Simulation summary

Bi in place of Ge or Si at the interface of Si0.5Ge0.5 on Si(110), 1.19×10¹⁴ per cm²
functional: HSE06
remark: the alloy is an ordered stand-in
segregation energy (from the interior of Si): 0.01 eV
segregation energy (from the interior of Si0.5Ge0.5): -0.02 eV
partition energy (inside Si0.5Ge0.5 less inside Si): 0.03 eV